Simulation summary

| crystal | space group | system | method | direction-averaged surface stress (tensile positive) [N/m] |
|---|---|---|---|---|
| ZrMn6GaSn5 | P-6m2 | (0001) surface, ending in half a plane of Sn over Sn | r²SCAN | 1.4 |
| NbS2F2 | #2 | (2 -1 2) face, outermost layer 2 F (out of SF2), subsurface S (out of Nb2S2), SF2, Nb2S (out of Nb2S2), S (out of SF2) and SF2 | r2SCAN+rVV10 | 0.0 |
| Zr6ON2 | #58 | (1 1 2) face, outermost layer Zr, subsurface Zr and N | r²SCAN | 2.1 |
| V4SiSb2 | #140 | (1 0 0) face, outermost layer V, subsurface Sb | r²SCAN | 1.2 |
| YFeRh4Ga2 | #123 | (1 1 2) face, outermost layer 2 Rh, subsurface YFeGa2 | r²SCAN | 2.9 |
| RuIrO4 | #65 | (0 1 0) face, outermost layer O, subsurface RuIrO2 | r²SCAN | 0.4 |
| Hf6C5N | #12 | (1 3 1) face, outermost layer Hf6C5N, subsurface Hf6C5N | r²SCAN | 3.2 |
| Zn2Ti3O8 | #12 | (1 1 0) face, outermost layer O, subsurface O and Zn | r²SCAN | -1.1 |